First-principles data

Calculations on Tm3YC2O2 (R3m) with r2SCAN yield a cell volume (hexagonal axes, Z = 3) of 349.9 Å³.
Calculations on Bi1 P1 Sb2 Sc4 (P-3m1) with BEEF-vdW yield a cell volume of 196.2 Å³ and a number of formula units Z of 1.